First-principles data

compound & functional & remark & n-type barrier height [eV] & p-type barrier height [eV] \\
\hline
fluorite CaF2(111) with a hexagonal Ru(0001) overlayer & r²SCAN+rVV10 with HSE06 band edges & this method failed a lab check: a barrier's change between two metals on one substrate & 3.38 & 6.12 \\
NiGe/CdS(0001) contact & r²SCAN with HSE06 band edges & this method failed a lab check: a barrier's change between two contacts on one III–V crystal; this method failed a lab check: a barrier's change between two nitrides or other such compounds on Si or Ge & 0.28 & 1.89 \\
CoSi/AlGaSb2(110) contact & r²SCAN with HSE06 band edges & this method failed a lab check: a barrier's change between two contacts on one III–V crystal; this method failed a lab check: a barrier's change between two nitrides or other such compounds on Si or Ge & 0.347 & 0.501 \\
R-3m PtCoO2(01-12) on Fd-3m ZnCr2O4(100) & r²SCAN+rVV10 with HSE06 band edges & this method failed a lab check: a barrier's change between two metals on one substrate & 2.83 & 1.42 \\
cubic CuI(110) with a tetragonal Mo3B2(201) overlayer & r²SCAN+rVV10 with HSE06 band edges & this method failed a lab check: a barrier's change between two metals on one substrate & 1.24 & 1.32 \\
P41212 Ti5Si4(100) on C2/c Y2SiO5(10-1) & r²SCAN+rVV10 with HSE06 band edges & this method failed a lab check: a barrier's change between two metals on one substrate & 2.06 & 4.50 \\
orthorhombic Ca2Si(001) with a hexagonal C(0001) overlayer & r²SCAN+rVV10 with HSE06 band edges & this method failed a lab check: a barrier's change between two metals on one substrate & 0.762 & -0.0851 \\
monoclinic Ag2ZnSiO4(010) with a β′-TaRu(110) overlayer & r²SCAN+rVV10 with HSE06 band edges & this method failed a lab check: a barrier's change between two metals on one substrate & 0.04 & 2.14 \\